First-principles data

We ran DFT-r2SCAN on YPtGa2 (Cmcm) and found that its net magnetic moment μ is 0.00 μ_B/atom.
When AlIrMgLi (P4/nmm) is calculated with DFT-r2SCAN, the net magnetic moment μ is 0.00 μ_B/atom.
We ran r2SCAN+U on WFeHg<sub>2</sub>O<sub>6</sub> (P1) and found that its net magnetic moment μ is 0.00 μ_B/atom.
We ran r2SCAN+U on NiTl<sub>3</sub>Cl<sub>5</sub> (Cmcm) and found that its net magnetic moment μ is 0.00 μ_B/atom.